First-principles data

orthorhombic BaPtGe3 (Fmm2) by DFT-PBEsol → volume of the unit cell 422.2 Å³, number of formula units Z 4, volume per atom 21.11 Å³
tetragonal HfTaNb2N4 (P4/mmm) by DFT-PBEsol → unit cell volume (Z = 1) 85.59 Å³
Hf4N3 (I4/mmm) by DFT-r2SCAN → cell volume V 185.2 Å³, number of formula units Z 2
monoclinic Ti3Sn3S2O2 (C2) by DFT-PBE → volume of the unit cell 365.7 Å³, number of atoms in the cell 20
Ga3P2As (Cm) by GFN1-xTB (tight binding) → conventional cell volume (Z = 4) 550.6 Å³
tetragonal KCrTe (P4/nmm) by r²SCAN+rVV10 → cell volume 172.7 Å³, number of formula units Z 2, volume per atom 28.79 Å³
rhombohedral ScCu3Ag2 (R3m) by PET-MAD-S 1.6 (machine-learned potential) → unit cell volume (hexagonal axes, Z = 3) 271.2 Å³
Ca2Pd2Cd (Immm) by DFT (LDA) → conventional cell volume 211.2 Å³, number of atoms in the cell 10
hexagonal KBaMg2AgAs3 (P63mc) by DFT-PBEsol → unit cell volume 428.2 Å³, number of atoms in the cell 16
BaPtSnSi2 (I4mm) by optB86b-vdW → cell volume (10 atoms) 221.8 Å³
Zn2SnSiAs4 (I-4) by DFT-r2SCAN → volume of the unit cell 373.2 Å³, number of formula units Z 2
monoclinic arsenic telluride (As2Te3) (C2/m) by PBE+D3(BJ) → cell volume 549.0 Å³, number of atoms in the cell 20
rhombohedral Mg2YBiO6 (R3) by HISS → unit cell volume (hexagonal axes, Z = 3) 359.1 Å³
tetragonal PtCuAl2 (P4/mmm) by DFT-r2SCAN → unit cell volume (Z = 1) 55.08 Å³
trigonal Cd6Te5Se (P31m) by SevenNet-l3i5 (machine-learned potential) → conventional cell volume 424.4 Å³, number of formula units Z 1, volume per atom 35.37 Å³
Ga5NPAs3 (Imm2) by DFT-PBEsol → cell volume 389.2 Å³, number of atoms in the cell 20
monoclinic MgCd3S2Se2 (Cm) by DFT-PBEsol → unit cell volume 414.4 Å³, number of formula units Z 2, volume per atom 25.90 Å³
tetragonal PbHg2ZnS4 (I-42m) by DFT-r2SCAN → conventional cell volume 416.8 Å³, number of atoms in the cell 16
monoclinic Fe3Sb(PO4)4 (Pm) by r²SCAN+U → volume of the unit cell (Z = 1) 289.4 Å³, volume per atom 12.06 Å³
tetragonal YNbO4 (I41/a) by DFT-r2SCAN → cell volume V 296.8 Å³, number of atoms in the cell 24, volume per atom 12.36 Å³
tetragonal In2GaAl2Sb5 (I-4m2) by SevenNet-l3i5 (machine-learned potential) → cell volume (20 atoms) 651.9 Å³
monoclinic Cd2Hg2ZnSe5 (Cm) by DFT-PBEsol → unit cell volume 545.0 Å³, number of formula units Z 2
tetragonal In4Sn2SeS (I-4) by BEEF-vdW → volume of the unit cell 552.3 Å³, number of formula units Z 2
Rb2TlInF6 (R-3) by DFT-r2SCAN → conventional cell volume (hexagonal axes, Z = 3) 594.9 Å³